At the PET-OMat-S (machine-learned potential) level, fluorite-type AuGa₂ shows a unit cell volume of 238.0 Å³ and a number of atoms in the cell of 12.
At the r²SCAN level, CaMg2Pt in Cmcm shows a volume of the unit cell (Z = 4) of 362.6 Å³.